Computed values

CdInSbS (R3m), 600 K by r²SCAN+rVV10 => median mean free path of heat carriers 51 nm, median group velocity of heat-carrying phonons 1.8 km s⁻¹, median τ of heat-carrying phonons 26 ps
Sr3Au2Ge4 (C2/m) by r²SCAN => Sr 4d partial density of states at the Fermi level per eV per Sr atom 0.41, Au 5d partial density of states at the Fermi level per eV per Au atom 0.099, Ge 4s partial density of states at the Fermi level per eV per Ge atom 0.013, Ge 4p partial density of states at the Fermi level per eV per Ge atom 0.40
GaAl2N3 (Cc), mobile holes (h⁺) by r²SCAN+SOC => Seebeck coefficient (1e+18 cm⁻³ doping, 300 K) 708 μV K⁻¹, Seebeck coefficient (1e+19 cm⁻³ doping, 300 K) 510 μV K⁻¹, Seebeck coefficient (1e+20 cm⁻³ doping, 300 K) 314 μV K⁻¹, Seebeck coefficient (1e+21 cm⁻³ doping, 300 K) 133 μV K⁻¹
AuCu4Ni2 (P-1) by PET-OMat-S (machine-learned potential) => lowest q = 0 optical phonon frequency ν_opt (minus sign if imaginary) 111.0 1/cm
MgZnTeSe (R3m), V_Zn by HSE06 => charge-state transition level (1-/2-) referenced to the VBM 0.94 eV, charge-state transition level (1-/2-) under the CBM 1.60 eV
Zr4SiTe2 (I4/mcm) by r²SCAN => optical absorption per unit volume of a small spherical particle in water between 400 and 700 nm 16 μm²/μm³, optical absorption per unit volume of a small spherical particle in water between 700 and 1350 nm 4.9 μm²/μm³
KVTe2O8 (C2/m) by SevenNet-l3i5 (machine-learned potential) => polycrystalline shear modulus in the Voigt-Reuss-Hill approximation 12.17 GPa, isotropic Young's modulus in the Voigt–Reuss–Hill (VRH) scheme 30.32 GPa, Poisson's ratio from the Hill-averaged bulk and shear moduli 0.245, longitudinal sound speed in the polycrystalline material 3.097 km s⁻¹, polycrystalline transverse sound velocity 1.799 km s⁻¹, θD from elastic constants 229.3 K
BaTeF6 (P21/c) by r²SCAN shifted to the HSE06 gap => index of refraction at 589 nm for light polarized 34° from the c-axis 1.60, real part of the refractive index for E ∥ b at 589 nm 1.64, index of refraction at 46° to the a-axis for a wavelength of 589 nm 1.65